Calculated properties

| formula | symmetry | case | theory | result |
|---|---|---|---|---|
| LiSr4CuNi2N4 | Cmmm | double counting: fixed, bands: pbesol, kelvin: 600 | PBEsol+DMFT at 600 K with no U on the anions and a fixed double counting, paramagnetic | paramagnet's gap by DMFT 0.0 eV; paramagnet's largest lasting local moment along one axis by DMFT 0.68 μB; largest instantaneous local moment along one axis by DMFT 1.08 μB |
| thorium nickel silicide (ThNiSi₃) | Cmmm, No. 65 | - | r2SCAN+DMFT at 600 K with a fixed double counting, paramagnetic | paramagnet's gap by DMFT 0.0 eV; mass enhancement by DMFT 1.03; largest instantaneous local moment along one axis by DMFT 0.96 μB; paramagnet's largest lasting local moment along one axis by DMFT 0.00 μB |